delta-germanium disulphide by r²SCAN+rVV10 -> calculated energy band gap 2.55 eV [observed: GeS2 (phase not stated): band gap = 3.4 eV]
Ti6NbV7S26 [P-3] by HSE06 -> calculated energy band gap 0.00 eV
K3TaSeTe3 [Cm], Cm order with 44% unlike pairs by HSE06 -> calculated energy band gap 2.14 eV
LuNi$_x$Co$_{1-x}$O$_3$ (x = 0.5) [#62], substitutionally disordered alloy by HSE06 -> calculated energy band gap 1.21 eV
BiAuO$_3$ [#62] by HSE06 -> calculated energy band gap 2.02 eV
LaMnCoP$_2$ [#119] by BLYP -> calculated energy band gap 0.00 eV
Ta$_2$WSi$_2$ [#127] by r2SCAN -> calculated energy band gap 0.00 eV
As$_2$SSe$_2$ [#166], -0.75% biaxial strain in the (0001) plane by rev-vdW-DF2 -> calculated energy band gap 0.40 eV [observed: unstrained As2SSe2 (amorphous): optical gap = 1.94 eV]
K$_2$Na$_2$MgZn$_3$P$_4$ [#42] by TASK -> calculated energy band gap 2.02 eV
K$_2$NiPbO$_4$ [#10], spins alternating (001) planes by HISS -> calculated energy band gap 3.13 eV
YTiIr$_2$Al [#119] by HSE06 -> calculated energy band gap 0.00 eV
Mg$_2$FeNbO$_6$ [#146] by HSE06 -> calculated energy band gap 3.93 eV